Simulation summary

cubic BN(110)/RuO₂(100) interface / r²SCAN+rVV10 (remark: an idealized interface; this method failed its lab check) / relaxed-ion interfacial 1/C -1.5 m²/F / added EOT (electronic + ionic response) -0.5 Å
HfSiO₄(101)/Ni(111) interface / r²SCAN+rVV10 (remark: an idealized interface; this method failed its lab check) / relaxed-ion interfacial 1/C 0.3 m²/F / added EOT (electronic + ionic response) 0.1 Å